Ru4PtNi (Cmmm) by DFT-HSE06 -> theoretical VBM–CBM gap 0.00 eV
BaAuScSe3 (P21/m) by DFT-HSE06 -> theoretical VBM–CBM gap 0.90 eV